Simulation summary

Compound, Space group, Functional, Result
Ta2CrAl3, R-3m, r²SCAN, abs(CQ) for Cr 3.18 MHz; highest NQR transition frequency for Cr 1.72 MHz; principal component of the electric field gradient at the aluminum site -2.04 ×10²¹ V/m²; EFG asymmetry (Al) 0.12; abs(CQ) for Al 7.22 MHz; highest NQR transition frequency for Al 2.16 MHz
GaOSTl, Pca21, r2SCAN+rVV10, abs(CQ) for S 16.2 MHz; highest NQR transition frequency for S 8.18 MHz